[PBEsol] B2 RuTi (Pm-3m, no. 221): volume of the unit cell (Z = 1) = 28.28 Å³, volume per atom = 14.14 Å³
[r²SCAN] ScTiZr6Cu4 (I4mm, no. 107): volume of the unit cell (Z = 2) = 449.3 Å³
[PBEsol] BaIrAlO6 (P-31c, no. 163): volume of the unit cell = 256.0 Å³, number of formula units Z = 2, volume per atom = 14.22 Å³
[GFN1-xTB (tight binding)] WMoS4 (P-6m2, no. 187) (remark: doubtful: it relaxed to a cell whose proportions differ from the given one's by over 8%): volume of the unit cell (6 atoms) = 103.8 Å³, volume per atom = 17.30 Å³
[HSE06] MgNiO2 (P4/mmm): volume of the unit cell (Z = 1) = 36.86 Å³
[PBE] Nb7Ni6B8 (P6/m, no. 175): volume of the unit cell = 230.4 Å³, number of atoms in the cell = 21
[PBEsol] Sn3SSeTe (I4mm, no. 107): volume of the unit cell = 327.2 Å³, number of formula units Z = 2
[r²SCAN] Co2ZnGe2 (P-3m1): volume of the unit cell = 66.00 Å³, number of atoms in the cell = 5
[PBEsol] tetragonal ZrH2: volume of the unit cell (6 atoms) = 53.58 Å³, volume per atom = 8.930 Å³
[r²SCAN] NaIrTe2 (R-3m, no. 166): volume of the unit cell (hexagonal axes, Z = 3) = 305.8 Å³
[r²SCAN+SOC] HfZn2Ge (P4/mmm): volume of the unit cell = 64.11 Å³, number of formula units Z = 1, volume per atom = 16.03 Å³
[r²SCAN+rVV10] Ba2ZnSbO6 (Fm-3m, no. 225): volume of the unit cell = 543.2 Å³, number of atoms in the cell = 40